Task: estimate the HSE06 result for GeTiO3 (R-3) (remark: doubtful: it relaxed to a cell whose proportions differ from the given one's by over 8%).
Answer: atomic volume 16 Å3/atom

Q: What does r2SCAN give for MgBe2V2O8 (magnesium beryllium vanadium oxide) (No. 147)?
A: The atomic volume is 11 Å3/atom.